According to DFT (r2SCAN), cubic Ga1 O3 Sr1 (space group No. 221) has an RMS Fermi velocity v_F,rms of 2.32 10⁵ m/s, an a-axis plasma energy ħω_p of 2.80 eV, a Drude plasma frequency for E ∥ b of 2.80 eV and an ω_p (E ∥ c) of 2.80 eV.
According to DFT (r2SCAN), HfTi4N4 (space group I4/m) has an RMS Fermi velocity v_F,rms of 3.89 10⁵ m/s, an a-axis plasma energy ħω_p of 3.84 eV, a Drude plasma frequency for E ∥ b of 3.84 eV and an ω_p (E ∥ c) of 4.48 eV.
At the DFT (r2SCAN) level, tetragonal Ba1 K1 Rb4 (space group No. 123) shows an RMS Fermi velocity v_F,rms of 5.33 10⁵ m/s, an a-axis plasma energy ħω_p of 2.73 eV, a Drude plasma frequency for E ∥ b of 2.73 eV and an ω_p (E ∥ c) of 2.92 eV.
At the DFT (r2SCAN) level, tetragonal Be1 Cu1 Pt2 (space group No. 123) shows an RMS Fermi velocity v_F,rms of 8.41 10⁵ m/s, an a-axis plasma energy ħω_p of 6.90 eV, a Drude plasma frequency for E ∥ b of 6.90 eV and an ω_p (E ∥ c) of 6.87 eV.
At the DFT (r2SCAN) level, hexagonal Ac1 Al3 (space group No. 194) shows an RMS Fermi velocity v_F,rms of 5.53 10⁵ m/s, an a-axis plasma energy ħω_p of 2.67 eV, a Drude plasma frequency for E ∥ b of 2.67 eV and an ω_p (E ∥ c) of 4.64 eV.
According to DFT (r2SCAN), cubic Hf3 N4 Zr1 (space group No. 221) has an RMS Fermi velocity v_F,rms of 10.98 10⁵ m/s, an a-axis plasma energy ħω_p of 9.06 eV, a Drude plasma frequency for E ∥ b of 9.06 eV and an ω_p (E ∥ c) of 9.06 eV.
According to DFT (r2SCAN), trigonal palladium ditelluride (space group No. 164) has an RMS Fermi velocity v_F,rms of 7.80 10⁵ m/s.
At the DFT (r2SCAN) level, A15 Ti₃Au shows an RMS Fermi velocity v_F,rms of 2.19 10⁵ m/s, an a-axis plasma energy ħω_p of 2.56 eV, a Drude plasma frequency for E ∥ b of 2.56 eV and an ω_p (E ∥ c) of 2.56 eV.